First-principles data

Q: What does DFT-HSE06 give for Si_{V} in scheelite-type VLuO4?
A: The (1+/0) thermodynamic transition level above the valence band edge is 0.85 eV, the (1+/0) thermodynamic transition level below the conduction band edge is 3.32 eV, the (0/1-) thermodynamic transition level above the valence band edge is 0.87 eV and the (0/1-) thermodynamic transition level below the conduction band edge is 3.30 eV.

Task: estimate the DFT-HSE06 result for a Ga_{Ge}-v_{Ge} pair in Ge.
Answer: (0/1-) thermodynamic transition level above the valence band edge 0.15 eV, (0/1-) thermodynamic transition level below the conduction band edge 0.60 eV, (1-/2-) thermodynamic transition level above the valence band edge 0.37 eV, (1-/2-) thermodynamic transition level below the conduction band edge 0.38 eV, (2-/3-) thermodynamic transition level above the valence band edge 0.58 eV and (2-/3-) thermodynamic transition level below the conduction band edge 0.17 eV

Q: What does DFT-HSE06 give for Cl_{O} in spinel In2ZnO4?
A: The (1+/0) thermodynamic transition level above the valence band edge is 2.92 eV and the (1+/0) thermodynamic transition level below the conduction band edge is 0.03 eV.

Q: What does r²SCAN with HSE06 band edges give for v_{C} in CaC2O4 (Pmna) (site 4h at 0 0.43 0.93)?
A: The (1+/0) thermodynamic transition level above the valence band edge is 1.15 eV, the (1+/0) thermodynamic transition level below the conduction band edge is 3.78 eV, the (0/1-) thermodynamic transition level above the valence band edge is 3.92 eV and the (0/1-) thermodynamic transition level below the conduction band edge is 1.01 eV.